Computed values

Crystal  Space group  Functional  Remark  Result
Nb3Co3GeSi2  P-6  r²SCAN  another spin order may be lower  total spin moment 2.26 μB per formula unit
2H-WSe2  -  r2SCAN+D4  -  total magnetic moment 0.00 μB/formula unit
CsIn2NpBr6  R3  r2SCAN+rVV10  -  total magnetic moment per formula unit 4.0 μB
BaSr2IrO5  Immm, No. 71  r²SCAN  the magnetic order is undecided  net moment per formula unit 0.00 μB
CrCuAl2  P4/mmm  r²SCAN  -  total moment μ_tot 0.00 μB per formula unit
CaMg7Ga16Si8As32  I-42m, No. 121  r2SCANh  -  magnetic moment 0.00 μB per formula unit
PbSrCrSnO6  F-43m, No. 216  LDA+U  another spin order may be lower  magnetic moment per formula unit 2.01 μB
KZr3C2O2  R-3m, No. 166  PBEsol  -  magnetic moment 0.00 μB/formula unit
HoScHg  Pnma  r²SCAN  4f moments left out  magnetic moment 0.00 μB per formula unit
Zr3Sn7O20  Cmmm  r²SCAN  -  total moment μ_tot 0.00 μB per formula unit
Fe2PI  R-3m, No. 166  r²SCAN  another spin order may be lower  magnetic moment 2.9 μB per formula unit
Sc5N4  R-3m, No. 166  r²SCAN  -  magnetic moment 0.00 μB/formula unit
Na3ScU2S6  C2/m, No. 12  r²SCAN  -  magnetic moment 6.0 μB/formula unit
A-type Dy2O3  -  GAM  other calculations of this phase find no net moment  total magnetic moment 10.0 μB per formula unit
RbAgPu2Br8  P2/m, No. 10  r2SCAN+rVV10  -  magnetic moment 0.00 μB per formula unit
NiRuP  P-62m, No. 189  r²SCAN  the magnetic order is undecided  total magnetic moment per formula unit 0.00 μB